First-principles data

compound; space group; theory; remark; K/G; longitudinal sound velocity v_L [km/s]; transverse wave speed c_T [km/s]; Debye velocity [km/s]; T_Debye [K]; theoretical minimum κ_L [W/m·K]
LiZrIrSn; F-43m, no. 216; r²SCAN; -; 1.90; 5.03; 2.79; 3.11; 361; 0.90
Ba2PdP2; C2/m, no. 12; r2SCAN+rVV10; metallic, and in good metals electrons carry most of the heat; 1.97; 4.19; 2.31; 2.57; 257; 0.55
CuAuF5; P-1, no. 2; r²SCAN; -; 2.34; 3.22; 1.68; 1.88; 234; 0.64
La2C2Se; C2/c; r²SCAN; metallic, and in good metals electrons carry most of the heat; 2.32; 4.49; 2.35; 2.63; 280; 0.65
Ti3TaMn4; Pmmm, no. 47; r²SCAN; metallic, and in good metals electrons carry most of the heat; 1.85; 5.36; 3.00; 3.34; 415; 1.1
TiGeSe6; C2/m; r2SCAN+rVV10; -; 1.63; 3.20; 1.86; 2.06; 214; 0.47
In4S3; Pnnm, no. 58; r2SCAN+rVV10; -; 1.81; 3.47; 1.96; 2.18; 221; 0.48
Cu3Si2; R-3m, no. 166; r²SCAN; metallic, and in good metals electrons carry most of the heat; 2.64; 5.63; 2.82; 3.16; 409; 1.2